At the r²SCAN level, monoclinic Ir2Ca3B (space group #15) shows a reflectance (450 nm) of 42 %, a reflectance (550 nm) of 44 %, a reflectance (633 nm) of 46 % and a reflectance (650 nm) of 46 %.
At the r²SCAN level, tetragonal Ag3MgCa4 (space group #123) shows a reflectance (450 nm) of 47 %, a reflectance (550 nm) of 60 %, a reflectance (633 nm) of 63 % and a reflectance (650 nm) of 64 %.
At the r2SCAN+rVV10 level, PdAu2Bi4 (space group R-3m) shows a reflectance (450 nm) of 63 %, a reflectance (550 nm) of 68 %, a reflectance (633 nm) of 70 % and a reflectance (650 nm) of 70 %.
According to r²SCAN, hexagonal Al3CuTi3Ge2 (space group #189) has a reflectance (450 nm) of 49 %, a reflectance (550 nm) of 48 %, a reflectance (633 nm) of 53 % and a reflectance (650 nm) of 54 %.
At the r²SCAN level, monoclinic Bi4Pd2Ir (space group #12) shows a reflectance (450 nm) of 56 %, a reflectance (550 nm) of 61 %, a reflectance (633 nm) of 64 % and a reflectance (650 nm) of 64 %.
According to r2SCAN+rVV10, IrBi4 (space group R-3m) has a reflectance (450 nm) of 48 %, a reflectance (550 nm) of 50 %, a reflectance (633 nm) of 50 % and a reflectance (650 nm) of 49 %.
At the r²SCAN level, orthorhombic Pd8ScSb2 (space group #71) shows a reflectance (450 nm) of 53 %, a reflectance (550 nm) of 54 %, a reflectance (633 nm) of 56 % and a reflectance (650 nm) of 57 %.
At the r²SCAN level, tetragonal GaAu2MgCa (space group #119) shows a reflectance (450 nm) of 54 %, a reflectance (550 nm) of 78 %, a reflectance (633 nm) of 82 % and a reflectance (650 nm) of 81 %.
According to r²SCAN, hexagonal Bi2CoSc6 (space group #189) has a reflectance (450 nm) of 43 %, a reflectance (550 nm) of 43 %, a reflectance (633 nm) of 47 % and a reflectance (650 nm) of 47 %.
At the r²SCAN level, Sc8AsP3Te3 (space group R-3m) shows a reflectance (450 nm) of 36 %, a reflectance (550 nm) of 33 %, a reflectance (633 nm) of 31 % and a reflectance (650 nm) of 32 %.
At the r²SCAN level, ScRh4ZnIn2 (space group P4/mmm) shows a reflectance (450 nm) of 49 %, a reflectance (550 nm) of 52 %, a reflectance (633 nm) of 54 % and a reflectance (650 nm) of 53 %.
At the r²SCAN level, rhombohedral Al6AuY2Si4 (space group #166) shows a reflectance (450 nm) of 48 %, a reflectance (550 nm) of 48 %, a reflectance (633 nm) of 51 % and a reflectance (650 nm) of 50 %.
At the r2SCAN+rVV10 level, Sr2PdSb3 (space group Pmm2) shows a reflectance (450 nm) of 45 %, a reflectance (550 nm) of 46 %, a reflectance (633 nm) of 46 % and a reflectance (650 nm) of 45 %.
According to r²SCAN, tetragonal AgMgSrGe2 (space group #119) has a reflectance (450 nm) of 46 %, a reflectance (550 nm) of 45 %, a reflectance (633 nm) of 41 % and a reflectance (650 nm) of 41 %.
At the r²SCAN level, MnCuZnGa (space group Pmmm) shows a reflectance (450 nm) of 55 %, a reflectance (550 nm) of 59 %, a reflectance (633 nm) of 61 % and a reflectance (650 nm) of 61 %.
According to r²SCAN, NbMo3Ga2C2 (space group P3m1) has a reflectance (450 nm) of 49 %, a reflectance (550 nm) of 44 %, a reflectance (633 nm) of 51 % and a reflectance (650 nm) of 54 %.